{"formula": "δ-tantalum mononitride", "sg": "Fm3̄m", "xc": "rVV10", "unit-cell volume (Z = 4) [Å³]": 88.79}
{"formula": "ordered Ca₅Mg₀.₅Cd₀.₅", "sg": "I4/mmm", "xc": "PET-OMat-S (machine-learned potential)", "unit-cell volume (24 atoms) [Å³]": 913.2}
{"formula": "HoPaSe₄", "sg": "C2/m", "xc": "r²SCAN+rVV10", "unit-cell volume (Z = 2) [Å³]": 358.1, "volume per atom [Å³]": 29.84}
{"formula": "Co3Al2Se6", "sg": "R3", "xc": "PBEsol", "unit-cell volume (hexagonal axes, 33 atoms) [Å³]": 691.9}